At the r²SCAN level, tetragonal Hf4NiSi (#124) (remark: the magnetic order is undecided) shows a net magnetization of 0.1 μB/atom.

At the HSE06+BSE level, BaSiF6 (Fm-3m) (+4.5% biaxial strain in the (001) plane) shows a lowest direct exciton binding energy of 2.167 eV, an energy of the first bright exciton of 7.094 eV and a BSE refractive index at 589 nm of 1.366.

According to r²SCAN, monoclinic KGd(CO3)2 (#15) has a vibrational free energy at 50 K of 97 meV atom⁻¹, a vibrational free energy at 100 K of 94 meV atom⁻¹, a vibrational free energy at 200 K of 83 meV atom⁻¹, a vibrational free energy at 298 K of 64 meV atom⁻¹, a vibrational free energy at 600 K of -23 meV atom⁻¹ and a vibrational free energy at 1000 K of -189 meV atom⁻¹.

According to TM, monoclinic BaSr2Ca3Mg6 (#12) has a density of electronic states g(E) within roughly 0.4 eV on either side of the Fermi level of 0.878 states/eV per atom and a formation energy referenced to the P4/mmm phases of BaCaMg2 and SrCaMg2 of 2.121 meV atom⁻¹.